Calculated properties

Within DFT-HSE06, N_O in monoclinic BiTeO4 [C2, monoclinic] (4c (0.1, 0.3, 0.36)) is found to have a transition level above valence band (+1/0) of 1.06 eV, a transition level below conduction band (+1/0) of 2.69 eV, a transition level above valence band (0/-1) of 1.30 eV and a transition level below conduction band (0/-1) of 2.45 eV.

Within r2SCAN with HSE06 band edges, Cu_Hf in monoclinic Cu2HfTe2S [C2/m, monoclinic] (remark: further charges may be stable) is found to have a transition level above valence band (0/-1) of 0.02 eV, a transition level below conduction band (0/-1) of 0.38 eV, a transition level above valence band (-1/-2) of 0.16 eV and a transition level below conduction band (-1/-2) of 0.24 eV.